First-principles data

Formula & Space group & Theory & Cohesive energy E_c [eV/atom] & N(E_F) [per eV per atom] & Unenhanced Sommerfeld coefficient γ [mJ/(mol K²)] & Mass per unit volume [g/cm^3] & Formation energy E_f calculated with spin–orbit coupling (SOC) [eV/atom] \\
\hline
Ce6Ru2Pb & C2/m & r²SCAN & 4.77 & 1.77 & 37.62 & 8.86 & -0.409 \\